{"compound": "TlMnGaF6", "space_group": "P312", "method": "r²SCAN+U", "hole eff. mass (ab plane) [m_e]": 8.9, "c-axis hole effective mass [m_e]": 8.7}
{"compound": "C₆H₅BrN₂O", "space_group": "P2₁/c, #14", "method": "r²SCAN+rVV10", "mh* at 25° from [101] [m_e]": 3.3, "hole effective mass along [101̄] [m_e]": 3.8, "hole effective mass along the b axis [m_e]": 7.5}
{"compound": "FrNa₅P₂", "space_group": "Immm, #71", "method": "r²SCAN+rVV10", "mh* along a [m_e]": 0.65, "hole effective mass along the b axis [m_e]": 1.9, "c-axis hole effective mass [m_e]": 11}
{"compound": "FeGeO3", "space_group": "C2/c", "method": "r²SCAN+U", "c-axis hole effective mass [m_e]": 42}
{"compound": "C₃H₅N₉O₃", "space_group": "P2₁, #4", "method": "r²SCAN+rVV10", "hole effective mass along the b axis [m_e]": 28, "effective mass of holes at 29° to the bc-plane normal [m_e]": 30, "mh* at 6° from [101̄] [m_e]": 41}
{"compound": "CsTlPbF₆", "space_group": "P312, #149", "method": "r2SCAN", "hole eff. mass (ab plane) [m_e]": 4.7}
{"compound": "FrRbAt₂O₆", "space_group": "Pm, #6", "method": "r2SCAN", "mh at 5° to [001] [m_e]": 0.43, "effective mass of holes at 5° to the bc-plane normal [m_e]": 0.51, "hole effective mass along the b axis [m_e]": 0.62}
{"compound": "Ba2AsBr", "space_group": "R-3m", "method": "r²SCAN+rVV10", "hole eff. mass (ab plane) [m_e]": 2.4, "c-axis hole effective mass [m_e]": 8.5}
{"compound": "SrFe₂O₄", "space_group": "P2₁/c, #14", "method": "r²SCAN+U", "hole eff. mass (6° from ab-plane normal) [m_e]": 8.6, "mh at 6° to [100] [m_e]": 14, "hole effective mass along the b axis [m_e]": 18}
{"compound": "Ba2Sr3Sb4", "space_group": "P21/c", "method": "r²SCAN+rVV10", "mh at 19° to [100] [m_e]": 0.57, "hole eff. mass (19° from ab-plane normal) [m_e]": 1.4, "hole effective mass along the b axis [m_e]": 1.9}
{"compound": "Mn₂Os(CN)₆ (manganese hexacyanoosmate(II))", "space_group": "P3̄1m, #162", "method": "r2SCAN", "hole eff. mass (ab plane) [m_e]": 2.6, "c-axis hole effective mass [m_e]": 0.94}
{"compound": "NaH₂ICl₈", "space_group": "C2/m, #12", "method": "r²SCAN+rVV10", "hole effective mass along the b axis [m_e]": 2.7, "effective mass of holes at 12° to the bc-plane normal [m_e]": 15, "mh at 12° to [001] [m_e]": 47}
{"compound": "Ac₂AuIrO₈", "space_group": "P1̄, #2", "method": "r2SCAN", "mh at 3° to [100] [m_e]": 1.6, "mh at 19° to [001] [m_e]": 3.1, "hole mass 19° off the (010) normal [m_e]": 20}
{"compound": "Cs₃Rb₂InBr₆", "space_group": "C2/m, #12", "method": "r²SCAN+rVV10", "hole effective mass along the b axis [m_e]": 2.5, "c-axis hole effective mass [m_e]": 3.1}
{"compound": "BeSe", "space_group": "P4/nmm", "method": "r²SCAN+rVV10", "hole eff. mass (ab plane) [m_e]": 0.51, "c-axis hole effective mass [m_e]": 1.7}
{"compound": "Rb2PdMoS4", "space_group": "Fddd", "method": "r²SCAN+rVV10", "mh* along a [m_e]": 1.3, "c-axis hole effective mass [m_e]": 1.4, "hole effective mass along the b axis [m_e]": 3.5}
{"compound": "CuTaO₃F", "space_group": "P1̄, #2", "method": "r2SCAN", "mh at 9° to [001] [m_e]": 11, "effective mass of holes at 6° to the bc-plane normal [m_e]": 16}
{"compound": "K4YAc3O8", "space_group": "R-3m", "method": "r2SCAN", "hole eff. mass (ab plane) [m_e]": 1.2, "c-axis hole effective mass [m_e]": 5.7}
{"compound": "SrBiCuOSe₂", "space_group": "P2₁/m, #11", "method": "r2SCAN", "hole effective mass along the b axis [m_e]": 0.77, "mh at 3° to [100] [m_e]": 3.7, "hole eff. mass (3° from ab-plane normal) [m_e]": 14}
{"compound": "Na2ZrGeS5", "space_group": "Cmc21", "method": "r2SCAN", "mh* along a [m_e]": 0.44, "c-axis hole effective mass [m_e]": 36}
{"compound": "Rb₃Bi₂Br₉", "space_group": "P2₁/c, #14", "method": "r²SCAN+rVV10", "mh at 5° to [100] [m_e]": 1.1, "hole effective mass along the b axis [m_e]": 2.9, "hole eff. mass (5° from ab-plane normal) [m_e]": 4.3}
{"compound": "kyawthuite (bismuth antimonate)", "method": "r2SCAN", "effective mass of holes at 3° to the bc-plane normal [m_e]": 0.56, "mh at 3° to [001] [m_e]": 1.2, "hole effective mass along the b axis [m_e]": 2.1}
{"compound": "CsAgCaBr₄", "space_group": "P2₁/m, #11", "method": "r²SCAN+rVV10", "hole effective mass along the b axis [m_e]": 0.65, "mh at 5° to [100] [m_e]": 14}
{"compound": "C4H10N4O2", "space_group": "P21/c", "method": "r²SCAN+rVV10", "hole effective mass along the b axis [m_e]": 3.6, "hole eff. mass (3° from ab-plane normal) [m_e]": 8.2, "mh at 3° to [100] [m_e]": 22}